Computed values

compound & space group & functional & result \\
\hline
Rb₂SCl₄IBr & #107 & MACE-MPA-0 (machine-learned potential) & volume of the unit cell 604.2 Å³; number of atoms in the cell 18 \\
Ca₃Rh₂Ag & #123 & r2SCAN meta-GGA & volume of the unit cell (6 atoms) 127.7 Å³ \\